Simulation summary

- Ag3ScGeO5 (space group Cm): r²SCAN total magnetic moment per formula unit 0.00 μB
- YRb3TeO6 (space group R-3c): r²SCAN total magnetic moment per formula unit 0.00 μB